At the r2SCAN+rVV10 level, tellurium pentoxide (space group #4) shows a total spin moment of 0.00 μB/formula unit. According to PBE, CaCo₂P₂ (space group #139) has a total magnetic moment of 1.10 μB per formula unit.